Compound  Symmetry  Functional  Result
orthorhombic TiHf₄B₅  Immm  PET-OMat-S (machine-learned potential)  conventional cell volume 272.8 Å³; number of formula units Z 2
orthorhombic Au₂SrGeTe₄  I222  DFT-LDA  conventional cell volume (16 atoms) 458.5 Å³
rhombohedral InMg₂BiO₆  R3  r2SCAN meta-GGA  conventional cell volume (hexagonal axes, Z = 3) 352.8 Å³
tetragonal Si₂GeC  P4̄m2  GFN1-xTB (tight binding)  conventional cell volume 65.24 Å³; number of formula units Z 1
monoclinic Hg₆SeTe₅  Cm  DFT (PBEsol)  conventional cell volume (24 atoms) 804.6 Å³
hexagonal In₁₀HgCa  P6/mmm  DFT (PBE)  conventional cell volume 361.8 Å³; number of atoms in the cell 12
orthorhombic Ru₂W₃Ta₃  Immm  HSE06 hybrid DFT  conventional cell volume 255.3 Å³; number of formula units Z 2; volume per atom 15.96 Å³
monoclinic Mo₂GeSi₃  Cm  r²SCAN+SOC  conventional cell volume 165.3 Å³; number of formula units Z 2
PbBiO2Cl  Cmcm  HSE06 hybrid DFT  conventional cell volume 397.4 Å³; number of formula units Z 4
cubic Ir₄PtNb  F4̄3m  HSE06 hybrid DFT  conventional cell volume (24 atoms) 372.1 Å³; volume per atom 15.50 Å³
monoclinic Sn₆Au₂NiPd  P2₁/c  r²SCAN+rVV10  conventional cell volume (20 atoms) 430.2 Å³
monoclinic Co₂NbTa  P2₁/m  MACE-MPA-0 (machine-learned potential)  conventional cell volume 114.8 Å³; number of atoms in the cell 8